Calculated properties

Calculations on thallium copper hafnium telluride (TlCuHfTe3) (space group Cmcm) with r2SCAN+rVV10 yield a ΔHf of -0.6 eV/atom.
Calculations on rubidium copper uranium telluride (RbCuUTe3) (space group Cmcm) with r2SCAN+rVV10 yield a ΔHf of -0.9 eV/atom.
With r²SCAN, we obtain for Rh5InAl4 (space group P4/mmm) a ΔHf of -1.0 eV/atom.
With PET-MAD-S 1.6 (machine-learned potential), we obtain for YScCSe (space group P63mc) a ΔHf of -1.4 eV/atom.
Calculations on intermetallic Cu3Sn (space group R-3m) with r²SCAN yield a ΔHf of 0.1 eV/atom. In the lab, Cu3Sn (phase not stated) shows a formation enthalpy of -8 kcal/mol (298 K).
With r²SCAN, we obtain for intermetallic VMnCo2 (space group P4/mmm) a ΔHf of -0.1 eV/atom.
Calculations on C12H8ClN3OS (space group P-1) with r2SCAN+rVV10 yield a ΔHf of 0.0 eV/atom.
Calculations on C11H12N4O8Zn2 (space group P-1) with r2SCAN+rVV10 yield a ΔHf of -0.6 eV/atom.
Calculations on Ti4Rh3 (space group I4/mmm) with r²SCAN yield a ΔHf of -0.7 eV/atom.
With mBEEF, we obtain for VCd (space group P21/m) (remark: doubtful: it includes the strain energy of another functional's geometry) a ΔHf of 0.2 eV/atom.
With vdW-DF3-opt2, we obtain for intermetallic Ba2Al (space group C2/m) a ΔHf of -0.1 eV/atom.
With r²SCAN, we obtain for intermetallic In24Sn5 (space group I-43m) a ΔHf of 0.0 eV/atom.
With r²SCAN, we obtain for Nb3In6Si (space group C2/m) a ΔHf of -0.2 eV/atom.
Calculations on Sr5Sb2OS (space group P4/mmm) with r2SCAN+rVV10 yield a ΔHf of -1.9 eV/atom.
Calculations on barium indium antimonide (BaInSb) (space group Pnma) with r2SCAN+rVV10 yield a ΔHf of -0.9 eV/atom.
With r²SCAN, we obtain for intermetallic Zr3Al5 (space group Cmcm) a ΔHf of -0.6 eV/atom.